Computed values

At the DFT-PBEsol level, copper indium oxide (CuInO2) (space group P3m1, no. 156) shows a unit cell volume of 54.31 Å³, a number of atoms in the cell of 4 and a volume per atom of 13.58 Å³.
According to r2SCAN+rVV10, GeAs4STe6 (space group P-3m1, no. 164) has a cell volume of 321.5 Å³ and a number of atoms in the cell of 12.
According to DFT-PBE, hafnium molybdenum nitride (HfMoN2) (space group P-3m1, no. 164) has a cell volume V (Z = 1) of 44.02 Å³ and a volume per atom of 11.00 Å³.
According to DFT (LDA), ZnHgSeTe (space group R3m, no. 160) has a cell volume (hexagonal axes) of 326.7 Å³ and a number of formula units Z of 3.
At the DFT-r2SCAN level, AuInGeSe3 (space group Cmcm) shows a volume of the unit cell of 579.8 Å³ and a number of atoms in the cell of 24.
According to PET-OMAD-S (machine-learned potential), cadmium zinc telluride (Cd3ZnTe4) (space group P3m1, no. 156) has a cell volume of 261.4 Å³ and a number of formula units Z of 1.
At the PET-MAD-S 1.6 (machine-learned potential) level, In4Ga4Sb7As (space group Pm) shows a unit-cell volume of 498.6 Å³ and a number of atoms in the cell of 16.
According to r2SCAN+rVV10, hafnium boride (Hf2B3) (space group Cmcm, no. 63) has a volume of the unit cell (20 atoms) of 220.2 Å³.
According to r2SCAN+U, potassium cobalt manganese oxide (KCoMn2O6) (space group Cm, no. 8) has a volume of the conventional unit cell of 267.4 Å³, a number of formula units Z of 2 and a volume per atom of 13.37 Å³.
According to DFT-r2SCAN, nickel iridium antimonide (Ni3IrSb8) (space group P2/m, no. 10) has a unit cell volume of 259.0 Å³ and a number of formula units Z of 1.
According to r2SCAN+rVV10, Sr4IrAg3 (space group R-3m) has a volume of the unit cell (hexagonal axes, Z = 3) of 644.7 Å³.
According to AM05, the Ni-Cu-In compound NiCuIn (space group Amm2, no. 38) has a conventional cell volume (Z = 4) of 190.1 Å³.
According to DFT-HSE06, LiZn2GaS4 (space group I-42m) has a cell volume V (Z = 2) of 318.4 Å³.
According to DFT-PBE, the Ag-Cu-In compound Ag2CuIn (space group Pmm2, no. 25) has a cell volume of 70.54 Å³ and a number of atoms in the cell of 4.
According to DFT-r2SCAN, monoclinic BiBaO3 (space group C2/m, no. 12) has a volume of the conventional unit cell of 331.4 Å³ and a number of formula units Z of 4.
According to r2SCAN+rVV10, C6H18CaN2O7 (space group C2/c) has a unit cell volume (136 atoms) of 1134 Å³.
According to DFT-r2SCAN, zirconium niobium germanide (Zr3Nb2Ge3) (space group Cmcm, no. 63) has a unit cell volume (Z = 4) of 597.4 Å³.
According to PET-MAD-S 1.6 (machine-learned potential), Hg4SiGe3 (space group Pmm2, no. 25) has a conventional cell volume of 214.1 Å³ and a number of formula units Z of 1.
At the DFT-r2SCAN level, Ti2MoMn3 (space group P4/mmm) shows a unit cell volume (6 atoms) of 78.84 Å³ and a volume per atom of 13.14 Å³.
According to DFT-r2SCAN, the Ca-Sc-Ni compound CaSc2Ni2 (space group P4/mbm, no. 127) has a volume of the conventional unit cell of 193.0 Å³, a number of atoms in the cell of 10 and a volume per atom of 19.30 Å³.
According to DFT-r2SCAN, Cu3GeO10P2 (space group P21/m, no. 11) has a volume of the conventional unit cell of 360.3 Å³, a number of formula units Z of 2 and a volume per atom of 11.26 Å³.
At the r2SCAN+rVV10 level, Sn3TeSe8 (space group R-3m, no. 166) shows a volume of the conventional unit cell (hexagonal axes) of 972.0 Å³ and a number of formula units Z of 3.
According to DFT-r2SCAN, Pd9Si2 (space group Pnma) has a cell volume of 640.2 Å³, a number of formula units Z of 4 and a volume per atom of 14.55 Å³.
According to DFT-r2SCAN, IrSbTe (space group P213, no. 198) has a volume of the unit cell of 268.1 Å³ and a number of atoms in the cell of 12.
According to DFT-HSE06, thallium mercury fluoride (TlHgF3) (space group Pm-3m, no. 221) (remark: doubtful: two programs disagree under PBEsol) has a unit-cell volume of 95.38 Å³, a number of atoms in the cell of 5 and a volume per atom of 19.08 Å³.
At the DFT-r2SCAN level, Li2SrNb2O7 (space group I4/mmm) shows a conventional cell volume (Z = 2) of 282.2 Å³ and a volume per atom of 11.76 Å³.
According to r2SCAN+rVV10, KFe2S4 (space group I4/m) has a cell volume (Z = 2) of 315.3 Å³.
According to r2SCAN+rVV10, Ca2Ni2GaC (space group Immm) has a cell volume V (Z = 2) of 211.2 Å³ and a volume per atom of 17.60 Å³.
At the r2SCAN+U level, iron platinum oxide (Fe2PtO5) (space group C2/c, no. 15) shows a volume of the conventional unit cell of 343.4 Å³ and a number of formula units Z of 4.
At the PET-OMat-S (machine-learned potential) level, the Sc-Ir-Pd compound Sc4Ir3Pd (space group Cmmm, no. 65) shows a volume of the conventional unit cell of 274.7 Å³ and a number of formula units Z of 2.
According to DFT-r2SCAN, sodium chromium niobium oxide (Na5Cr2Nb3O10) (space group P-6m2, no. 187) has a cell volume of 214.8 Å³ and a number of formula units Z of 1.
At the DFT-r2SCAN level, Ba2PdH4 (space group Pnma) shows a unit cell volume of 473.5 Å³ and a number of formula units Z of 4.